Ir₂PtZn₄ [No. 65] by r²SCAN -> interband ε2 at 0.5 eV 60, interband ε2 at 0.75 eV 38, interband ε2 at 1 eV 41, interband ε2 at 1.25 eV 25, interband ε2 at 1.5 eV 18, interband ε2 at 2 eV 13